Calculations on CoFO (space group No. 92) (+−+− spin arrangement) with mTASK yield a calculated minimum direct band gap of 0.938 eV. With r2SCAN+U, we obtain for GeMnO4Zn (space group No. 62) a mass-specific heat capacity at 300 K of 0.538 J/g·K. With rev-vdW-DF2, we obtain for a neutral H interstitial in Ca2Rh3As (space group R-3m) (24-atom cell, from the pure elements) (remark: doubtful: it includes the strain energy of another functional's geometry) a formation enthalpy of -0.12 eV. With PBEsol, we obtain for MoO12W3 (space group No. 25) (ε_biax = +1% in the (010) plane, all other strains zero) a calculated bandgap energy of 0.31 eV.